Calculated properties

| crystal | symmetry | functional | result |
|---|---|---|---|
| Na3MgCo2O6 | C2 | HSE06 | largest absolute integrated magnetization in any Co atomic sphere 1.11 Bohr magnetons |
| TaMo2Te6 | C2/m | HSE06 | largest absolute integrated magnetization in any Mo atomic sphere 0.53 Bohr magnetons |
| RhVSe4 | Pmn21 | HSE06 | largest absolute integrated magnetization in any V atomic sphere 1.17 Bohr magnetons; largest absolute integrated magnetization in any Se atomic sphere 0.18 Bohr magnetons |
| Ca2CoIr3Ge4 | P-4m2 | HSE06 | largest absolute integrated magnetization in any Co atomic sphere 1.72 Bohr magnetons |